Simulation summary

Formula  Space group  Method  Remark  Result
Ti2ScZn6O4N5  #36  HSE06 hybrid DFT  -  total magnetic moment per formula unit 0.00 μB
Sc6Mg2Al  P-3m1  r2SCAN meta-GGA  -  net magnetic moment 0.00 μB/formula unit
CdSnO3 (cadmium metastannate)  #62  r2SCAN meta-GGA  -  magnetic moment 0.00 μB per formula unit
Pt2CsSi2  #139  GGA-PBE  -  total spin moment 0.00 μB per formula unit
Sr24Si7O40Se  #3  r2SCAN meta-GGA  -  total magnetic moment 0.00 μB/formula unit
ZnBe2N2  P42/nmc  r2SCANh  -  magnetic moment 0.00 μB per formula unit
orthorhombic platinum monosilicide  -  r2SCAN meta-GGA  -  magnetic moment 0.00 μB/formula unit
SbVBi2I2  #187  LAK  another spin order may be lower  magnetic moment 3.14 μB per formula unit